First-principles data

Within r2SCAN meta-GGA, AuAgY₂ in P4/mmm, tetragonal is found to have an absorption of a small sphere in water (400 to 700 nm) of 33 μm²/μm³ and an absorption of a small sphere in water (700 to 1350 nm) of 6.8 μm²/μm³. Within r2SCAN with HSE06 band edges, As on Se's site in Na2PtSe2 in Cmc21 (site 4a at 0 0.22 0.5, in the growth that favours it most) (remark: further charges may be stable) is found to have a formation energy with Fermi level at valence band top (charge 0) of 1.17 eV and a formation energy with Fermi level at valence band top (charge -1) of 2.23 eV.